Computed values

Compound & Symmetry & Case & Theory & Remark & Result \\
\hline
In₀.₅₆₂₅Ga₀.₄₃₇₅P/InP heterojunction (substrate: In₀.₂₅Ga₀.₇₅As(001)) & - & - & HSE06 + SOC & - & electron barrier from the first layer into the second -0.216 eV; hole barrier from the first layer into the second -0.032 eV; calculated first layer's gap 1.661 eV; calculated second layer's gap 1.413 eV \\
Sc4Au2ZnGa & R-3m & - & r2SCAN meta-GGA & - & elastic constant (C11) 165 GPa; elastic constant (C12) 73.9 GPa; elastic constant (C13) 61.9 GPa; elastic constant (C33) 155 GPa; elastic constant (C44) 25.9 GPa; elastic constant (C14) -18.7 GPa \\
PdHg2 & P4/mmm & - & r2SCAN+rVV10 & - & energy of formation -0.2 eV/atom \\
(010)-oriented BaFe₂P₂O₇F₂ surface & No. 59 & outermost layer a half-occupied layer of Fe, subsurface O & r2SCAN+U & - & surface energy 0.9 J/m2 \\
Sr4Se3S & P4/mmm & La on Sr's site, site 1a at 0 0 0, in the growth that favours it most & r2SCAN+rVV10 with HSE06 band edges & further charges may be stable & formation energy with Fermi level in mid gap -0.73 eV \\
CaMoO₄ (001) (I4₁/a)/GeS (001) (Pnma) stack & - & - & r2SCAN+rVV10 with HSE06 band edges & - & valence offset (film less substrate) -3.05 eV; conduction offset (film less substrate) 0.08 eV \\
Si₂CSn & No. 40 & - & WC & - & density of states within about 0.2 eV of the Fermi level 0.302 states/eV per atom \\
Be₅BaP₄ & No. 119 & - & r2SCAN meta-GGA & - & net moment 0.0 μB/atom \\